Calculated properties

Calculations on Pt(001)/SrO-terminated cubic perovskite-type SrTiO₃(001) with r2SCAN+rVV10 (remark: this method failed a lab check: a work of adhesion's change between two substrates) yield a reversible work per unit area to separate the interface into two free surfaces of 1.34 J m⁻², a work of adhesion (lesser of the work of separation and twice the metal surface energy) of 1.34 J m⁻² and an angle of contact of 118 degrees.
Calculations on CaNi₂O₄ (space group P2₁/m, No. 11) with harmonic phonons (r2SCAN, with PBEsol+U's Born charges) yield a r2SCAN zero-point vibrational energy of 69.5 meV atom⁻¹, a highest frequency in the r²SCAN phonon dispersion of 677 cm-1, a r2SCAN frequency of the softest cell-doubling mode (imaginary shown as negative) of 49 cm-1, a high-to-low edge ratio of the lowest-lying vibrational band gap at the r2SCAN level (1 if no gap opens) of 1 and a harmonic ρc_v(298 K) from r2SCAN of 2.89 MJ/(m³·K).
Calculations on As₂Cs₃KNaRb (space group P3m1, No. 156) with HSE06 yield a calculated band gap of 0.51 eV.
With r2SCAN+rVV10, we obtain for C₁₄H₁₂N₂O₄ (space group P1̄, No. 2) a principal component of the electric field gradient at the nitrogen site of -7.49 ×10²¹ V/m², an asymmetry parameter of the electric field gradient at N of 0.23, a N NQCC (absolute value) of 3.70 MHz and a highest zero-field quadrupole resonance frequency of the N nuclei of 2.98 MHz.
With r2SCAN with spin–orbit coupling, we obtain for PtSiTi (space group F4̄3m, No. 216) (remark: The undoped crystal's own electrons and holes change the coefficient by 10 μV/K or more up to 10¹⁹ per cm³ at 900 K, and the second set's often at heavier doping and lower temperature too. Those values hang on the gap, and on giving electrons and holes the same relaxation time. HSE06 gives these bands a gap of 1.55 eV) an intrinsic charge-carrier density (n_i, 600 K) of 2e+16 cm⁻³ and an intrinsic charge-carrier density (n_i, 900 K) of 8.8e+17 cm⁻³.
With r2SCAN, we obtain for Cu on AlGaAs2(110) a γ_int of 1.08 J m⁻².
Calculations on Li₂RbSb (space group Fm3̄m, No. 225) with LDA yield a calculated band gap of 1.12 eV.
Calculations on Ga₃Ni₄PdY₂ (space group P4̄m2, No. 115) with r2SCAN yield an unscreened free-carrier plasma energy ħω_p of 4.07 eV, a lowest principal unscreened plasma frequency of 3.14 eV, a first (lowest) plasmon energy of 14.27 eV, a plasmonic figure of merit −ε′/ε″ at 633 nm of 0.34, an α_s (opaque sample) of 36 % and a fraction of daylight transmitted by a 10-nm-thick film of 27 %.